| formula | space group | case | experiment | theory | remark | result |
|---|---|---|---|---|---|---|
| Ru₂TeSe₃ | Pm, no. 6 | - | - | r2SCAN+rVV10 | - | shear modulus 30.3 GPa; Young's modulus 75.2 GPa; Poisson ratio 0.24; density 7.46 g/cm³; hydrostatic bulk modulus 27.8 GPa; universal anisotropy index 5.4 |
| double perovskite Sr₂CaWO₆ | P2₁/c, no. 14 | self-localized electron | - | r2SCAN meta-GGA | - | trapping energy 0.39 eV; level below conduction band 1.32 eV; distortion energy 0.93 eV; hopping barrier 0.20 eV |
| Y₂W₂O₉ | P-1, no. 2 | - | - | r2SCAN meta-GGA | - | mean Bader basin volume (Y) 12.3 Å³; mean Bader basin volume (W) 9.4 Å³; mean Bader basin volume (O) 13.0 Å³ |
| (10-10)-oriented PbAl₂ZrO₆ surface | P-3m1, no. 164 | 11.9 Å thick | - | r2SCAN+rVV10 | - | surface energy -0.10 J/m2 |
| Mn₂FeNbO₆ | R3, no. 146 | - | - | r2SCAN+U+rVV10 | - | volume 11.1 Å³/atom |
| AgAlS₂ | R3m, no. 160 | - | - | r2SCAN+SOC | - | valence spin splitting 13 meV; conduction spin splitting 0.00 meV |
| SrPbZn2O2S2 | P3m1 | +2.4% uniaxial strain along [11-20] | - | r2SCAN+rVV10 | - | median energy of the optical transitions 6.196 eV; energy relative to the unstrained cell 2.785 meV/atom; uniaxial stress, positive in tension 1.926 GPa |
| (120)-oriented CdZnSiO₄ surface | Pnma, no. 62 | - | - | r2SCAN meta-GGA | - | surface ionization energy 6.45 eV |
| MgNb2Ni9 | P4/mmm | - | - | r2SCAN meta-GGA | - | elastic constant (C11) 292 GPa; elastic constant (C12) 153 GPa; elastic constant (C13) 150 GPa; elastic constant (C33) 280 GPa; elastic constant (C44) 122 GPa; elastic constant (C66) 123 GPa |
| Hf3Zn3C | Fd-3m | - | - | r2SCAN meta-GGA | - | states at Fermi level with spin-orbit coupling 0.59 per eV per atom; cohesive energy with spin-orbit coupling 4.84 eV/atom |
| MgSc₂GeO₆ | P-6m2, no. 187 | - | - | HSE06 hybrid DFT | - | lattice constant a 3.384 Å; lattice constant c 11.23 Å; density 4.218 g/cm³; mean distance to the nearest neighbour 1.924 Å |
| Li₄CrSbO₆ | C2, no. 5 | - | - | r2SCAN+U | - | elastic constant (C44) 47.7 GPa; elastic constant (C55) 52.3 GPa; elastic constant (C66) 95.4 GPa; elastic constant (C15) 25.1 GPa; elastic constant (C25) -21.1 GPa; elastic constant (C35) 2.7 GPa |
| amorphous Si73Sc20La7 oxynitride with 23% N | - | - | - | r2SCAN meta-GGA | a learned potential made the glass | formation energy -2.619 eV/atom |
| BaSO3 | P21/m | - | density = 4.44 g/cm³ (monoclinic, 298 K) | r2SCAN meta-GGA | - | energy above hull 86 meV/atom; cohesive energy 5.07 eV/atom; density 4.41 g/cm³ |
| Sn₄O₅ | I4/m, no. 87 | - | - | DFT (PBEsol) | - | density of states within about 0.2 eV of the Fermi level 0.379 states/eV per atom |
| CaLaFeTaO6 | Pc | - | - | r2SCAN+U | - | hole mass (along b) 3.2 m_e |